Simulation summary

Compound, Symmetry, Method, Result
Co2P-type FeMnP, -, DFT-r2SCAN, average atomic basin volume of manganese from Bader analysis 10.1 Å^3; average atomic basin volume of iron from Bader analysis 10.3 Å^3; average atomic basin volume of phosphorus from Bader analysis 14.4 Å^3
Ag5Sn2, C2/c, DFT-r2SCAN, average atomic basin volume of silver from Bader analysis 18.4 Å^3; average atomic basin volume of tin from Bader analysis 21.7 Å^3
monoclinic YAtBr2, "C2/m, monoclinic", r2SCAN+rVV10, average atomic basin volume of yttrium from Bader analysis 15.3 Å^3; average atomic basin volume of astatine from Bader analysis 55.7 Å^3; average atomic basin volume of bromine from Bader analysis 40.5 Å^3
V2Cu3Sb4, P63/mmc, DFT-r2SCAN, average atomic basin volume of vanadium from Bader analysis 11.1 Å^3; average atomic basin volume of copper from Bader analysis 14.1 Å^3; average atomic basin volume of antimony from Bader analysis 25.8 Å^3
Pd9Ga2Sb, P4/mmm, DFT-r2SCAN, average atomic basin volume of palladium from Bader analysis 15.7 Å^3; average atomic basin volume of gallium from Bader analysis 12.1 Å^3; average atomic basin volume of antimony from Bader analysis 16.6 Å^3
triclinic C19H16ClNO, "P-1, triclinic", r2SCAN+rVV10, average atomic basin volume of carbon from Bader analysis 10.2 Å^3; average atomic basin volume of hydrogen from Bader analysis 6.4 Å^3; average atomic basin volume of oxygen from Bader analysis 14.2 Å^3; average atomic basin volume of nitrogen from Bader analysis 15.8 Å^3; average atomic basin volume of chlorine from Bader analysis 30.3 Å^3
orthorhombic Ga2CuY, "Cmcm, orthorhombic", DFT-r2SCAN, average atomic basin volume of yttrium from Bader analysis 15.5 Å^3; average atomic basin volume of copper from Bader analysis 16.6 Å^3; average atomic basin volume of gallium from Bader analysis 19.1 Å^3
Ca3Mg2Fe(CO3)6, P-1, r2SCAN+U, average atomic basin volume of calcium from Bader analysis 11.9 Å^3; average atomic basin volume of magnesium from Bader analysis 4.7 Å^3; average atomic basin volume of iron from Bader analysis 9.6 Å^3; average atomic basin volume of carbon from Bader analysis 3.0 Å^3; average atomic basin volume of oxygen from Bader analysis 13.9 Å^3
Sc2Mg, P-3m1, DFT-r2SCAN, average atomic basin volume of scandium from Bader analysis 20.8 Å^3; average atomic basin volume of magnesium from Bader analysis 28.2 Å^3
Y6AsP3Se2, C2/m, DFT-r2SCAN, average atomic basin volume of yttrium from Bader analysis 15.4 Å^3; average atomic basin volume of arsenic from Bader analysis 33.2 Å^3; average atomic basin volume of phosphorus from Bader analysis 30.9 Å^3; average atomic basin volume of selenium from Bader analysis 31.9 Å^3
hexagonal Ir6LaSi4, "P-6m2, hexagonal", DFT-r2SCAN, average atomic basin volume of lanthanum from Bader analysis 18.1 Å^3; average atomic basin volume of iridium from Bader analysis 18.3 Å^3; average atomic basin volume of silicon from Bader analysis 9.3 Å^3
tetragonal Sc2Ca2Ge2O, "I4/mmm, tetragonal", DFT-r2SCAN, average atomic basin volume of calcium from Bader analysis 15.0 Å^3; average atomic basin volume of scandium from Bader analysis 11.0 Å^3; average atomic basin volume of germanium from Bader analysis 39.6 Å^3; average atomic basin volume of oxygen from Bader analysis 13.1 Å^3
FePd5Pt6, Immm, DFT-r2SCAN, average atomic basin volume of iron from Bader analysis 9.7 Å^3; average atomic basin volume of palladium from Bader analysis 14.0 Å^3; average atomic basin volume of platinum from Bader analysis 16.5 Å^3
NiPtBi4, P2/m, r2SCAN+rVV10, average atomic basin volume of nickel from Bader analysis 15.0 Å^3; average atomic basin volume of platinum from Bader analysis 24.4 Å^3; average atomic basin volume of bismuth from Bader analysis 28.6 Å^3
monoclinic Ga4Co2FeMn, "C2/m, monoclinic", DFT-r2SCAN, average atomic basin volume of manganese from Bader analysis 11.5 Å^3; average atomic basin volume of iron from Bader analysis 11.8 Å^3; average atomic basin volume of cobalt from Bader analysis 12.6 Å^3; average atomic basin volume of gallium from Bader analysis 13.5 Å^3
orthorhombic ZnIrY2, "Amm2, orthorhombic", DFT-r2SCAN, average atomic basin volume of yttrium from Bader analysis 16.8 Å^3; average atomic basin volume of iridium from Bader analysis 32.4 Å^3; average atomic basin volume of zinc from Bader analysis 23.2 Å^3
monoclinic K5CmMo4O16, "P2/m, monoclinic", DFT-r2SCAN, average atomic basin volume of potassium from Bader analysis 19.5 Å^3; average Bader volume of Cm 18.1 Å^3; average atomic basin volume of molybdenum from Bader analysis 10.8 Å^3; average atomic basin volume of oxygen from Bader analysis 17.4 Å^3
tetragonal Zn5Au4Co, "P4/mmm, tetragonal", DFT-r2SCAN, average atomic basin volume of cobalt from Bader analysis 12.8 Å^3; average atomic basin volume of gold from Bader analysis 19.8 Å^3; average atomic basin volume of zinc from Bader analysis 11.5 Å^3
tetragonal Cu3MnSr2Ge4, "P-4m2, tetragonal", DFT-r2SCAN, average atomic basin volume of strontium from Bader analysis 18.0 Å^3; average atomic basin volume of manganese from Bader analysis 14.8 Å^3; average atomic basin volume of copper from Bader analysis 16.3 Å^3; average atomic basin volume of germanium from Bader analysis 22.3 Å^3
triclinic Mn3S4, "P-1, triclinic", DFT-r2SCAN, average atomic basin volume of manganese from Bader analysis 10.8 Å^3; average atomic basin volume of sulfur from Bader analysis 25.2 Å^3
hexagonal SnRhHo, "P-62m, hexagonal", DFT-r2SCAN, average atomic basin volume of holmium from Bader analysis 15.9 Å^3; average atomic basin volume of rhodium from Bader analysis 23.0 Å^3; average atomic basin volume of tin from Bader analysis 22.8 Å^3
orthorhombic Sr3H5Br, "Cmcm, orthorhombic", DFT-r2SCAN, average atomic basin volume of strontium from Bader analysis 19.0 Å^3; average atomic basin volume of hydrogen from Bader analysis 12.3 Å^3; average atomic basin volume of bromine from Bader analysis 37.3 Å^3
monoclinic YLa2K3O6, "C2/m, monoclinic", DFT-r2SCAN, average atomic basin volume of potassium from Bader analysis 19.6 Å^3; average atomic basin volume of lanthanum from Bader analysis 19.2 Å^3; average atomic basin volume of yttrium from Bader analysis 13.0 Å^3; average atomic basin volume of oxygen from Bader analysis 17.0 Å^3
triclinic AuHo3O6, "P-1, triclinic", DFT-r2SCAN, average atomic basin volume of holmium from Bader analysis 12.9 Å^3; average atomic basin volume of gold from Bader analysis 17.2 Å^3; average atomic basin volume of oxygen from Bader analysis 12.8 Å^3
tetragonal Nb2Sr3O7, "I4/mmm, tetragonal", DFT-r2SCAN, average atomic basin volume of strontium from Bader analysis 16.9 Å^3; average atomic basin volume of niobium from Bader analysis 9.7 Å^3; average atomic basin volume of oxygen from Bader analysis 14.0 Å^3
Gd5O4(TeO3)2Cl3, C2/m, DFT-r2SCAN, average atomic basin volume of gadolinium from Bader analysis 14.9 Å^3; average atomic basin volume of tellurium from Bader analysis 18.8 Å^3; average atomic basin volume of chlorine from Bader analysis 30.7 Å^3; average atomic basin volume of oxygen from Bader analysis 14.3 Å^3
tetragonal BiIn3Au4Ba2, "P-4m2, tetragonal", DFT-r2SCAN, average atomic basin volume of barium from Bader analysis 27.9 Å^3; average atomic basin volume of gold from Bader analysis 29.6 Å^3; average atomic basin volume of indium from Bader analysis 22.9 Å^3; average atomic basin volume of bismuth from Bader analysis 29.9 Å^3
orthorhombic Cu6Y2Ba4O13, "Pmmm, orthorhombic", DFT-r2SCAN, average atomic basin volume of barium from Bader analysis 22.7 Å^3; average atomic basin volume of yttrium from Bader analysis 11.8 Å^3; average atomic basin volume of copper from Bader analysis 12.0 Å^3; average atomic basin volume of oxygen from Bader analysis 12.4 Å^3
SrFeSi, P4/nmm, r2SCAN+rVV10, average atomic basin volume of strontium from Bader analysis 25.5 Å^3; average atomic basin volume of iron from Bader analysis 14.2 Å^3; average atomic basin volume of silicon from Bader analysis 32.3 Å^3
monoclinic KSbO2, "C2/c, monoclinic", DFT-r2SCAN, average atomic basin volume of potassium from Bader analysis 19.8 Å^3; average atomic basin volume of antimony from Bader analysis 22.9 Å^3; average atomic basin volume of oxygen from Bader analysis 16.3 Å^3
Ca2Pd2Ga, C2/c, DFT-r2SCAN, average atomic basin volume of calcium from Bader analysis 14.5 Å^3; average atomic basin volume of palladium from Bader analysis 27.1 Å^3; average atomic basin volume of gallium from Bader analysis 23.4 Å^3
rhombohedral Pd7Sr3Si2, "R-3m, rhombohedral", DFT-r2SCAN, average atomic basin volume of strontium from Bader analysis 18.5 Å^3; average atomic basin volume of palladium from Bader analysis 21.8 Å^3; average atomic basin volume of silicon from Bader analysis 11.7 Å^3